{"compound": "hexagonal UNd3O6Cl3", "space_group": "P63/m", "method": "r²SCAN+rVV10", "unit-cell volume (Z = 2) [Å³]": 419.4, "volume per atom [Å³]": 16.13}
{"compound": "NiBeP", "space_group": "Pnma", "method": "r2SCAN meta-GGA", "cell volume V (12 atoms) [Å³]": 136.7}